First-principles data

With r2SCAN+rVV10, we obtain for BiYS$_{3}$ (#11) (calculated at 300 K) a lattice thermal conductivity along the a axis of 3.7 W/mK, a κ$_{ph}$ ∥ b of 6.1 W/mK and a κ$_{lat}$ (c axis) of 0.89 W/mK.

Calculations on In$_{2}$CuAgS$_{4}$ (#82) (under 4 GPa) with DFT-r2SCAN yield a wavenumber of the lowest-lying optical phonon at the Brillouin zone centre (negative if imaginary) of 39.68 cm-1.